Calculated properties

Formula & Space group & Method & Result \\
\hline
Y2Te & I4/mmm & r²SCAN+rVV10 & middle principal plasma frequency normalised by the highest 1; solar-weighted absorptance of a planar surface 48 % \\
MgAl$_5$ & #194 & r²SCAN & middle principal plasma frequency normalised by the highest 0.94; solar-weighted absorptance of a planar surface 9 %; visible light transmittance of a film 10 nm thick 10 %; quasi-static Q$_{LSPR}$ (−ε$_1$/ε$_2$) at 633 nm 2.90; spectral reflectance at 633 nm 92 %; difference in %R between polarizations (λ = 633 nm) 2 points \\